Computed values

DFT (r2SCAN) run on monoclinic CuO finished: unit cell volume = 86.08 Å³, number of atoms in the cell = 8, volume per atom = 10.76 Å³
PET-OMat-S (machine-learned potential) run on MoWCr2N2 (P4mm) finished: unit cell volume = 64.09 Å³, number of formula units Z = 1
DFT (r2SCAN) run on VTa2SiC4 (R3m) finished: unit cell volume (hexagonal axes, Z = 3) = 240.7 Å³
hybrid DFT (HSE06) run on NaTaO3 (R3c) finished: unit cell volume (hexagonal axes) = 355.7 Å³, number of atoms in the cell = 30
DFT (r2SCAN) run on CaTiF6 (C2/m) finished: unit cell volume = 279.8 Å³, number of formula units Z = 2, volume per atom = 17.49 Å³
DFT (PBEsol) run on InGaAlN3 (Cm) finished: unit cell volume = 147.1 Å³, number of formula units Z = 2
DFT (PBEsol) run on HfZr3Ti4Pd4 (I4mm) finished: unit cell volume = 418.4 Å³, number of formula units Z = 2, volume per atom = 17.43 Å³
PET-OMat-S (machine-learned potential) run on Co3Fe (Pm-3m) finished: unit cell volume = 44.24 Å³, number of atoms in the cell = 4
r²SCAN+rVV10 run on Sb3O4F (P2/c) finished: unit cell volume (16 atoms) = 254.4 Å³
DFT (r2SCAN) run on MnPdAl2 (I4/mmm) finished: unit cell volume = 113.0 Å³, number of atoms in the cell = 8
DFT (PBE) run on InBNP (P3m1) finished: unit cell volume (Z = 1) = 56.49 Å³
r²SCAN+rVV10 run on Cu2Si (P-62m) finished: unit cell volume (9 atoms) = 107.2 Å³, volume per atom = 11.91 Å³